We ran r2SCAN on an As_P center (site 4 of 7) in Al₆BP₇ [R3m] (1 in 21) and found that its substitution energy is 0.35 eV.
We ran r2SCAN+rVV10 on an Au_Pd center in La₃Pd₂Ni₇ [C2/m] (1 in 6) (remark: doubtful: it includes the strain energy of another functional's geometry) and found that its substitution energy is 0.09 eV.
When a Zr_W center in tungsten trioxide [P4̄2₁m] (1 in 8) is calculated with HSE06 (remark: doubtful: it includes the strain energy of another functional's geometry), the substitution energy is 2.07 eV.
When a Cd_Mg center (next to 12 Mg) in Mg₃Sc₂Ru [P4/mmm] (1 in 27) is calculated with r2SCAN, the substitution energy is -0.26 eV.
We ran AM05 on a Hg_Au center in ordered Mg₁.₅Zn₀.₅Au [P4/mmm] (1 in 16) (remark: doubtful: it includes the strain energy of another functional's geometry) and found that its substitution energy is 0.67 eV.
We ran BLYP on In substituting for Si in CoAl6Si2 [P31m] (1 in 12) (remark: doubtful: it includes the strain energy of another functional's geometry) and found that its substitution energy is 0.59 eV.
When a Ga_Zn center in Rb₂ZnPo₂ [Ibam] (1 in 6) is calculated with PBEsol, the substitution energy is 0.68 eV.
We ran rev-vdW-DF2 on Mn substituting for Ni in VRuNiGa [I-4m2] (1 in 8) (remark: doubtful: it includes the strain energy of another functional's geometry) and found that its substitution energy is 0.11 eV.
We ran HSE06 on a Sn_Ti center in Ti₃Zn₃N [Fd3̄m] (1 in 12) and found that its substitution energy is 2.81 eV.
When a Ga_Si center in wurtz-stannite Ag₂ZnSiS₄ (1 in 4) is calculated with PBEsol, the substitution energy is 0.67 eV.
We ran PBEsol on a Ti_Ta center in ordered Ta₀.₄Nb₀.₆Ru [P2/m] (1 in 6) and found that its substitution energy is -0.59 eV.
When a Cd_Bi center (site 1 of 2) in MnBi₂GeS₆ [R3] (1 in 6) is calculated with AM05 (remark: not the ground state; doubtful: it includes the strain energy of another functional's geometry), the substitution energy is 0.45 eV.
We ran PBEsol on Se substituting for As (next to 4 In) in In3AlAs2Sb2 [Pmm2] (1 in 8) (remark: doubtful) and found that its substitution energy is -0.11 eV.
We ran r2SCAN on a Sr_K center (9-fold site) in KInBr₃ [P3̄] (1 in 8) and found that its substitution energy is -0.78 eV.
We ran PBEsol on Zn substituting for Hg (site 1 of 2) in MgCd3Hg2Te6 [P1] (1 in 4) and found that its substitution energy is -0.45 eV.
We ran SevenNet-l3i5 (machine-learned potential) on a Sn_Ti center in ilmenite magnesium titanate (1 in 8) and found that its substitution energy is 4.76 eV.
When Pd substituting for V in VCo3 [Pm-3m] (1 in 8) is calculated with r2SCAN+rVV10, the substitution energy is 2.88 eV.
We ran LDA on a Be_S center in gallium(II) sulfide [R3̄m] (1 in 14) (remark: doubtful: it includes the strain energy of another functional's geometry) and found that its substitution energy is 4.18 eV.
We ran MS-B86bl on a Pd_Ag center in Sc₄AgCu₂Ga [R3̄m] (1 in 4) (remark: doubtful: it includes the strain energy of another functional's geometry) and found that its substitution energy is -1.27 eV.
We ran PBEsol on a Li_Pd center in BaPdAg₂Ga₄ [R3̄m] (1 in 4) and found that its substitution energy is 0.54 eV.
When a Mg_Sn center in AuInSn [P4₂/mmc] (1 in 8) is calculated with HSE06 (remark: doubtful), the substitution energy is -0.85 eV.
We ran MACE-MPA-0 (machine-learned potential) on a Mn_Ti center in Hf₂Nb₂TiC₅ [R3m] (1 in 4) and found that its substitution energy is 2.89 eV.
When a Ga_Zn center in BeZnTe₂ [I4̄2d] (1 in 8) is calculated with HSE06 (remark: doubtful: it includes the strain energy of another functional's geometry), the substitution energy is 1.47 eV.
We ran PET-OMat-S (machine-learned potential) on a N_C center in MgTi₂C [R3̄m] (1 in 7) and found that its substitution energy is -1.88 eV.
We ran SCAN+rVV10 on a Sn_Bi center in BiTeO₃I [P2₁/c] (1 in 4) (remark: doubtful: it includes the strain energy of another functional's geometry) and found that its substitution energy is 0.33 eV.
We ran SCAN+rVV10 on a Cd_Pd center (site 1 of 2) in α-NbPd₃ (1 in 27) (remark: doubtful: it includes the strain energy of another functional's geometry) and found that its substitution energy is 0.82 eV.
We ran r2SCAN on a Cd_Mg center in Mg₂Pd₅Al [Pbam] (1 in 8) and found that its substitution energy is 0.89 eV.
We ran r2SCAN on an Au_Ag center (next to 12 Ag) in PtAg₄ [R3̄m] (1 in 28) and found that its substitution energy is -0.24 eV.
We ran r2SCAN on an Ag_Hg center in stannite Cu₂HgSnS₄ (1 in 4) and found that its substitution energy is 0.06 eV.
When a Sn_Sb center in Zr₅Al₂Sb [Fmmm] (1 in 4) is calculated with optPBE-vdW (remark: doubtful: it includes the strain energy of another functional's geometry), the substitution energy is 0.62 eV.
We ran SOGGA on Ga substituting for Mn (6-fold site) in Mn2HfSnO6 [R3] (1 in 8) (remark: doubtful: it includes the strain energy of another functional's geometry) and found that its substitution energy is 0.57 eV.
When a Pt_Au center in Ti₂VAu [P4/mmm] (1 in 8) is calculated with r2SCAN, the substitution energy is -1.16 eV.